Computed values

With r2SCAN+rVV10, we obtain for VSe5 (Cmcm) an average on-site IFC (V) of 216 N/m and an average on-site IFC (Se) of 117 N/m.
With r2SCAN meta-GGA, we obtain for Ca2Ag3In (Cm) a DOS within ~0.4 eV of E_F of 0.496 states/eV per atom and a highest Γ-point phonon frequency of the simulation cell of 186.6 1/cm.
With r2SCAN meta-GGA, we obtain for SrCuScTe3 (Cmcm) a computed energy gap of 0.52 eV.
With r2SCAN with spin–orbit coupling, we obtain for GaPH4Cl4 (I41/a) a spin splitting ΔE_VB of 0.00 meV, a linear spin-splitting coefficient for holes of 0.00 eV Å, a conduction-band spin splitting of 0.00 meV and a spin-splitting parameter α of the conduction band of 0.00 eV Å.